BaInVF6 [P3m1] / r2SCAN+U / mean Ba on-site force constant: 68 N/m / mean In on-site force constant: 37 N/m / mean V on-site force constant: 402 N/m / mean F on-site force constant: 87 N/m
CuAu-I ordered InGaAs2 [P-4m2, #115] / r2SCAN+rVV10 / mean In on-site force constant: 144 N/m / mean Ga on-site force constant: 136 N/m / mean As on-site force constant: 165 N/m
Ba2Cu2ThSe5 [C2/m, #12] / r2SCAN+rVV10 / mean Ba on-site force constant: 65 N/m / mean Cu on-site force constant: 57 N/m / mean Th on-site force constant: 174 N/m / mean Se on-site force constant: 97 N/m
nickel hydrogencyanamide [Pnnm, #58] / r²SCAN / mean Ni on-site force constant: 179 N/m / mean C on-site force constant: 927 N/m / mean N on-site force constant: 625 N/m / mean H on-site force constant: 256 N/m
Ba5TeS4 [C2/m, #12] / r2SCAN+rVV10 / mean Ba on-site force constant: 70 N/m / mean Te on-site force constant: 74 N/m / mean S on-site force constant: 56 N/m
Zr5Pt3 [P63/mcm, #193] / r²SCAN / mean Zr on-site force constant: 116 N/m / mean Pt on-site force constant: 89 N/m
hexagonal Laves phase CaMg2 / r²SCAN / mean Ca on-site force constant: 42 N/m / mean Mg on-site force constant: 46 N/m
Sr4PdO6 [R-3c] / r²SCAN / mean Sr on-site force constant: 129 N/m / mean Pd on-site force constant: 529 N/m / mean O on-site force constant: 143 N/m
BaTeF [C2/m, #12] / r2SCAN+rVV10 / mean Ba on-site force constant: 81 N/m / mean Te on-site force constant: 87 N/m / mean F on-site force constant: 48 N/m
SrTeO3·H2O [P21/c, #14] / r2SCAN+rVV10 / mean Sr on-site force constant: 119 N/m / mean H on-site force constant: 234 N/m / mean Te on-site force constant: 528 N/m / mean O on-site force constant: 277 N/m
Ba4Mn3O7(BO3) [Amm2, #38] / r2SCAN+U / mean Ba on-site force constant: 123 N/m / mean Mn on-site force constant: 274 N/m / mean B on-site force constant: 590 N/m / mean O on-site force constant: 184 N/m
Sr2YMoO6 double perovskite / r2SCAN+U / mean Sr on-site force constant: 102 N/m / mean Y on-site force constant: 261 N/m / mean Mo on-site force constant: 479 N/m / mean O on-site force constant: 166 N/m
Ca3SnSe4 [P4/mmm, #123] / r2SCAN+rVV10 / mean Ca on-site force constant: 75 N/m / mean Sn on-site force constant: 55 N/m / mean Se on-site force constant: 75 N/m
ScZn2 [P63/mmc, #194] / r²SCAN / mean Sc on-site force constant: 78 N/m / mean Zn on-site force constant: 87 N/m
Zr6Co23 [Fm-3m] / r²SCAN / mean Zr on-site force constant: 131 N/m / mean Co on-site force constant: 165 N/m
Zr4Al3 [P6/mmm, #191] / r²SCAN / mean Zr on-site force constant: 138 N/m / mean Al on-site force constant: 116 N/m
PrCuIn [P-62m, #189] / r²SCAN / mean Pr on-site force constant: 84 N/m / mean Cu on-site force constant: 55 N/m / mean In on-site force constant: 81 N/m
KHo2CuSe4 [Cmcm, #63] / r2SCAN+rVV10 / mean K on-site force constant: 40 N/m / mean Ho on-site force constant: 118 N/m / mean Cu on-site force constant: 63 N/m / mean Se on-site force constant: 108 N/m
quadruple perovskite HoCu3Fe4O12 / r2SCAN+U / mean Ho on-site force constant: 99 N/m / mean Cu on-site force constant: 360 N/m / mean Fe on-site force constant: 246 N/m / mean O on-site force constant: 207 N/m
Sr3Ag2Fe2O5Se2 [I4/mmm] / r²SCAN / mean Ag on-site force constant: 60 N/m / mean Sr on-site force constant: 98 N/m / mean Fe on-site force constant: 231 N/m / mean O on-site force constant: 142 N/m / mean Se on-site force constant: 88 N/m
CrVS3 [P21/m] / r²SCAN / mean Cr on-site force constant: 183 N/m / mean V on-site force constant: 172 N/m / mean S on-site force constant: 149 N/m
DyCo2Ge2 [I4/mmm, #139] / r²SCAN / mean Dy on-site force constant: 95 N/m / mean Co on-site force constant: 171 N/m / mean Ge on-site force constant: 192 N/m
UFe2Ge2 [I4/mmm] / r²SCAN / mean U on-site force constant: 123 N/m / mean Fe on-site force constant: 114 N/m / mean Ge on-site force constant: 171 N/m
MgHgSe2 [P21/m] / r2SCAN+rVV10 / mean Mg on-site force constant: 63 N/m / mean Hg on-site force constant: 97 N/m / mean Se on-site force constant: 106 N/m
Ba3GaS4Cl [Pnma, #62] / r2SCAN+rVV10 / mean Ba on-site force constant: 66 N/m / mean Ga on-site force constant: 213 N/m / mean S on-site force constant: 106 N/m / mean Cl on-site force constant: 37 N/m
V3B4 [Immm] / r²SCAN / mean V on-site force constant: 307 N/m / mean B on-site force constant: 288 N/m
yttrium borate [R-3c, #167] / r²SCAN / mean Y on-site force constant: 217 N/m / mean B on-site force constant: 614 N/m / mean O on-site force constant: 311 N/m
ilmenite-type magnesium metagermanate [R-3, #148] / r²SCAN / mean Mg on-site force constant: 177 N/m / mean Ge on-site force constant: 454 N/m / mean O on-site force constant: 264 N/m
ZrCu2Zn [Fm-3m, #225] / r²SCAN / mean Zr on-site force constant: 180 N/m / mean Cu on-site force constant: 81 N/m / mean Zn on-site force constant: 86 N/m
beta-molybdenum diboride / r²SCAN / mean Mo on-site force constant: 332 N/m / mean B on-site force constant: 263 N/m
TlCuHfS3 [Cmcm] / r²SCAN / mean Tl on-site force constant: 21 N/m / mean Cu on-site force constant: 80 N/m / mean Hf on-site force constant: 147 N/m / mean S on-site force constant: 125 N/m
NiAs2O6 [P-31m, #162] / r2SCAN+U / mean Ni on-site force constant: 145 N/m / mean As on-site force constant: 612 N/m / mean O on-site force constant: 298 N/m